{"formula": "monoclinic La5Y3Bi4As2Te2", "sg": "Cm, no. 8", "xc": "DFT (PBEsol)", "cell volume V [Å³]": 994.1, "number of atoms in the cell": 32}
{"formula": "eight-layer shifted hexagonal perovskite Ba8CoNb6O24", "xc": "r2SCAN meta-GGA", "cell volume V (Z = 1) [Å³]": 550.7}
{"formula": "tetragonal TiSiCN", "sg": "P4/mmm, no. 123", "xc": "DFT (PBEsol)", "cell volume V [Å³]": 36.83, "number of formula units Z": 1, "volume per atom [Å³]": 9.208}
{"formula": "orthorhombic ruthenium monoboride", "sg": "Immm, no. 71", "xc": "r²SCAN+SOC", "cell volume V (Z = 4) [Å³]": 82.03}
{"formula": "monoclinic nickel platinum fluoride (NiPt2F8)", "sg": "C2/m, no. 12", "xc": "r²SCAN+U", "cell volume V (22 atoms) [Å³]": 278.3}
{"formula": "tetragonal Si3C", "sg": "P-4m2, no. 115", "xc": "r²SCAN+rVV10", "cell volume V (Z = 1) [Å³]": 58.52, "volume per atom [Å³]": 14.63}
{"formula": "trigonal CdBe7S5Se3", "sg": "P3m1, no. 156", "xc": "DFT (PBEsol)", "cell volume V (Z = 1) [Å³]": 260.9}
{"formula": "orthorhombic AsClF4", "sg": "Cmcm, no. 63", "xc": "r²SCAN+D4", "cell volume V (24 atoms) [Å³]": 417.8}
{"formula": "monoclinic CsTaOF4", "sg": "C2/m, no. 12", "xc": "r2SCAN meta-GGA", "cell volume V [Å³]": 247.0, "number of atoms in the cell": 14}
{"formula": "cubic elemental thallium", "sg": "Im-3m, no. 229", "xc": "r2SCAN meta-GGA", "cell volume V [Å³]": 59.44, "number of atoms in the cell": 2}
{"formula": "LN-type zinc metatitanate", "xc": "r2SCAN meta-GGA", "cell volume V (hexagonal axes, Z = 6) [Å³]": 307.8}
{"formula": "NiGaGe2O6", "sg": "R3", "xc": "CHGNet 0.3.0 (machine-learned potential)", "cell volume V (hexagonal axes) [Å³]": 313.6, "number of formula units Z": 3}